DFT results

formula & space group & theory & remark & result \\
\hline
MnAl₄ & I4/m, No. 87 & LDA & doubtful: it relaxed to a cell whose proportions differ from the given one's by over 8% & volume of the conventional unit cell 134.8 Å³; number of formula units Z 2 \\
calcium magnesium metasilicate (CaMgSi₂O₆) & P1, No. 1 & r²SCAN & - & volume of the conventional unit cell (30 atoms) 357.0 Å³ \\
SrCaHfZrO6 & F-43m & PBEsol & - & volume of the conventional unit cell (40 atoms) 550.7 Å³ \\
WB2 & R-3m & PET-OMat-S (machine-learned potential) & - & volume of the conventional unit cell (hexagonal axes, 18 atoms) 166.1 Å³ \\